Calculated properties

Crystal & Space group & Theory & Result \\
\hline
AuPO$_3$ & R32, #155 & DFT-PBE & unit cell volume (hexagonal axes) 1545 Å³; number of atoms in the cell 45 \\
In$_5$Mg$_3$Au$_4$ & P$\bar{4}$3m, #215 & hybrid DFT (HSE06) & conventional cell volume 274.2 Å³; number of formula units Z 1; volume per atom 22.85 Å³ \\
MgZn2HgSeTe3 & Pm & MACE-MPA-0 (machine-learned potential) & unit-cell volume 247.7 Å³; number of atoms in the cell 8 \\
indium nitride & - & DFT-PBE & unit cell volume 63.86 Å³; number of formula units Z 2 \\